In2GaBP4 (Pmm2) by hybrid DFT (HSE06) -> mean atomic volume 20 Å3/atom
InZnPd (Cmcm) by DFT (r2SCAN) -> mean atomic volume 17 Å3/atom
Zn8O14B3H3 (R32) by r2SCANh -> mean atomic volume 12 Å3/atom
Nb2WZr2C5 (R-3m) by DFT (r2SCAN) -> mean atomic volume 12 Å3/atom
Y2ZnSb (Amm2) by PET-OMAD-S (machine-learned potential) -> mean atomic volume 25 Å3/atom
Mn2Cr3V (Cm) by DFT (r2SCAN) -> mean atomic volume 13 Å3/atom
GaZn2CsSe4 (I222) by hybrid DFT (HSE06) -> mean atomic volume 32 Å3/atom
InPt2Y2 (Immm) by SCAN+rVV10 -> mean atomic volume 21 Å3/atom